When Mg6NiCu5 in No. 71 is calculated with DFT-r2SCAN, the unit cell volume is 358.3 Å³ and the number of formula units Z is 2.
We ran r2SCAN+rVV10 on TlBiO2 in P21/m and found that its unit cell volume (Z = 2) is 160.2 Å³.
We ran DFT-r2SCAN on full-Heusler Co2HfGa and found that its unit cell volume is 218.2 Å³, its number of atoms in the cell is 16 and its volume per atom is 13.64 Å³.
We ran DFT-r2SCAN on FLiBe in No. 62 and found that its unit cell volume (28 atoms) is 350.3 Å³.
When zinc-blende SnGe is calculated with DFT (LDA), the unit cell volume (8 atoms) is 221.1 Å³ and the volume per atom is 27.64 Å³.
When MgZn3O4 in No. 221 is calculated with PET-OMat-S (machine-learned potential), the unit cell volume (8 atoms) is 80.69 Å³.
We ran DFT-HSE06 on Na3Mn2BiO6 in No. 5 and found that its unit cell volume is 295.8 Å³ and its number of atoms in the cell is 24.
When GeSiO4 in Pmn21 is calculated with MACE-MPA-0+D3(BJ) (machine-learned potential), the unit cell volume is 104.8 Å³, the number of formula units Z is 2 and the volume per atom is 8.737 Å³.
When Si2GeO6 in No. 21 is calculated with vdW-DF-cx, the unit cell volume (18 atoms) is 265.1 Å³ and the volume per atom is 14.73 Å³.
When LiF in Fm-3m is calculated with DFT-PBE, the unit cell volume (Z = 4) is 66.85 Å³ and the volume per atom is 8.356 Å³.
We ran DFT-PBE on AlIn5P6 in No. 157 and found that its unit cell volume is 304.5 Å³ and its number of atoms in the cell is 12.
We ran DFT-PBE on lead titanate in No. 127 and found that its unit cell volume (Z = 2) is 125.0 Å³.
When LiTa3N4 in No. 221 is calculated with DFT-r2SCAN, the unit cell volume (8 atoms) is 80.40 Å³.
When Ni2CuSn in No. 119 is calculated with DFT-PBEsol, the unit cell volume (Z = 2) is 102.6 Å³.
We ran r2SCAN+U on Sr3MnNb2O9 in P-3m1 and found that its unit cell volume is 199.3 Å³ and its number of atoms in the cell is 15.
When BaHgS2 in Pmc21 is calculated with r2SCAN+rVV10, the unit cell volume is 444.6 Å³, the number of atoms in the cell is 16 and the volume per atom is 27.79 Å³.
We ran PET-OMat-S (machine-learned potential) on OsNi4 in No. 71 and found that its unit cell volume (Z = 2) is 115.6 Å³ and its volume per atom is 11.56 Å³.
When ZrHfNbN3 in No. 44 is calculated with DFT-PBEsol, the unit cell volume (12 atoms) is 134.5 Å³ and the volume per atom is 11.21 Å³.
When YFe2O5 in No. 2 is calculated with r2SCAN+U, the unit cell volume is 186.4 Å³ and the number of atoms in the cell is 16.
When Lu3Co11B4 in P6/mmm is calculated with DFT-r2SCAN, the unit cell volume is 206.8 Å³, the number of atoms in the cell is 18 and the volume per atom is 11.49 Å³.
When ZrMoN2 in No. 187 is calculated with DFT-PBEsol, the unit cell volume is 42.86 Å³, the number of formula units Z is 1 and the volume per atom is 10.71 Å³.
We ran r2SCAN+D3(BJ)-ATM on Be3CdZn3S7 in R3m and found that its unit cell volume (hexagonal axes) is 750.3 Å³ and its number of atoms in the cell is 42.
When Ti6Zn2As in No. 189 is calculated with OFR2, the unit cell volume (9 atoms) is 143.9 Å³ and the volume per atom is 15.99 Å³.
We ran DFT-r2SCAN on Hf4CoPd11 in No. 12 and found that its unit cell volume (32 atoms) is 498.9 Å³.
We ran r2SCAN+rVV10 on sodium bismuthate in No. 62 and found that its unit cell volume (20 atoms) is 255.2 Å³.
When InBiO2 in No. 166 is calculated with DFT-r2SCAN, the unit cell volume (hexagonal axes) is 201.4 Å³ and the number of formula units Z is 3.
When Zn2C in No. 194 is calculated with DFT-r2SCAN, the unit cell volume (6 atoms) is 83.60 Å³.
We ran r2SCAN+rVV10 on Y(OH)3·H2O in Pc and found that its unit cell volume (Z = 2) is 155.2 Å³.
When MgCdCl2 in No. 166 is calculated with optB86b-vdW, the unit cell volume (hexagonal axes, 12 atoms) is 330.1 Å³.
When ThSnBr6 in No. 174 is calculated with r2SCAN+rVV10, the unit cell volume (8 atoms) is 241.5 Å³.
When FePt2Co in P4/mmm is calculated with DFT-PBEsol, the unit cell volume (Z = 1) is 52.67 Å³.
We ran DFT-r2SCAN on In2GaAlSbP3 in P1 and found that its unit cell volume is 199.2 Å³ and its number of formula units Z is 1.